* As1 Br6 K1 Na2 (space group R3): r²SCAN+rVV10 shifted to the HSE06 gap refractive index at 589 nm (E ⊥ c) 2.09, c-axis refractive index at 589 nm 2.10
* Sr<sub>2</sub>FeTaO<sub>6</sub> (space group P2<sub>1</sub>/c, No. 14), evaluated at temperature T = 300 K: r²SCAN+U ω at 50% κ<sub>ph</sub> accumulation (100 nm grains) 116 cm⁻¹, ω at 90% κ<sub>ph</sub> accumulation (100 nm grains) 348 cm⁻¹
* Ca2Au3 (space group P4/mbm): r2SCAN reflectivity at 450 nm 55 %, reflectivity at 550 nm 56 %, reflectivity at 633 nm 63 %, reflectivity at 650 nm 64 %
* Pt<sub>2</sub>PdSn (space group P4/mmm, No. 123): WC DOS within ~0.4 eV of E<sub>F</sub> 0.343 states/eV per atom